Calculated properties

At the r2SCAN meta-GGA level, Rh2MnPb [Fm-3m] shows a bulk modulus of 168 GPa.
According to MACE-MPA-0 (machine-learned potential), ReMn2Ga [Fm-3m] has a bulk modulus of 214 GPa.
According to r2SCAN meta-GGA, ScNiSn [Pnma] has a bulk modulus of 109 GPa.
According to r2SCAN meta-GGA, La3BC3 [Cmcm] has a bulk modulus of 94 GPa.
At the r2SCAN meta-GGA level, CuCr2As2S4 [P3m1] shows a bulk modulus of 53 GPa.
At the PET-MAD-S 1.6 (machine-learned potential) level, In3PAs2 [P63mc] shows a bulk modulus of 59 GPa.
According to DFT (PBEsol), SbCr2AlO6 [R3] has a bulk modulus of 193 GPa.
At the r2SCAN+U level, CoMnSc2O6 [P21/c] shows a bulk modulus of 189 GPa.
According to r2SCAN meta-GGA, V3CrC [C2/m] has a bulk modulus of 183 GPa.
At the r2SCAN meta-GGA level, YWN3 [P21/m] shows a bulk modulus of 103 GPa.
At the r2SCAN meta-GGA level, Ac3NbO7 [Cmm2] shows a bulk modulus of 126 GPa.
At the MACE-MPA-0 (machine-learned potential) level, VAlO3 [P63/mmc] shows a bulk modulus of 183 GPa.